Calculated properties

Within hybrid DFT (HSE06), the Nb_Hf–F_i pair in monoclinic hafnia [P21/c] (remark: Nb_Hf–F_i can rearrange into a lower defect; F_i(+1) can rearrange into a lower defect; F_i can rearrange into a lower defect) is found to have a complex binding energy for Fermi level at the host's own trapped hole's level (isolated defects minus complex) of -0.37 eV.

Within DFT (r2SCAN), Mg6VH16 [Fm-3m] is found to have a shear modulus G of 39.0 GPa, a Young's modulus (Y) of 95.7 GPa, a Poisson coefficient of 0.23, a calculated density of 1.73 g cm⁻³, a bulk modulus −V(∂P/∂V) of 58.0 GPa and a universal elastic anisotropy index of 0.26.